r²SCAN predicts that WSeS [Cm, no. 8] has a heat of formation of -0.76 eV atom⁻¹.

PET-OMAD-S (machine-learned potential) predicts that SnGeSi4C4 [Cm] (-3.6% biaxial strain in the (010) plane) has an energy relative to the unstrained structure of 40.57 meV atom⁻¹ and a mean in-plane normal stress in the tension-positive convention of -14.43 GPa.

r2SCAN+rVV10 gives a TaIr3(100) (Pm-3m)/Ba2ZrO4(001) (I4/mmm) junction a shortest distance across the interface of 2.03 Å and an interface dipole of 4.82 eV.

r2SCAN+rVV10 gives La5AsTe4 [I4/mmm, no. 139] an incompressibility of 62 GPa.

r²SCAN gives Ta3InC [Cmcm, no. 63] a mean nearest-neighbour distance of 2.300 Å, an a-axis lattice constant of 3.065 Å, a b-axis length of 11.41 Å, a cell parameter along the c axis of 9.172 Å and a ⟨dNN⟩ (In site, 8-fold coordination) of 2.946 Å.

r²SCAN predicts that Ag2UO2F4 [C2/m, no. 12] has an electron effective mass along c of 11 m_e.

r2SCAN+rVV10 and PBEsol+U predicts that MnGa2TeSe3 [P1, no. 1] (remark: signs depend on the cell's orientation) has a piezoelectric strain coefficient d31 of 0.1 pC/N, a piezoelectric strain coefficient d32 of -1.1 pC/N, a piezoelectric strain coefficient d33 of 1.0 pC/N, a piezoelectric strain coefficient d34 of -0.2 pC/N, a piezoelectric strain coefficient d35 of 1.7 pC/N and a piezoelectric strain coefficient d36 of -4.3 pC/N.

r2SCAN+rVV10 predicts that HfTe5 [Cm] has a stiffness coefficient c44 of 11.6 GPa, a stiffness coefficient c55 of 4.8 GPa, a stiffness coefficient c66 of 28.2 GPa, a stiffness coefficient c15 of 1.4 GPa, a stiffness coefficient c25 of 0.1 GPa and a stiffness coefficient c35 of 1.0 GPa.